DFT results

With G0W0@r²SCAN, with spin-orbit coupling where it matters, at 300 K, we obtain for yttrium orthoborate [R-3c, No. 167] a density-of-states mass of the holes by G0W0 of 6.46 mₑ.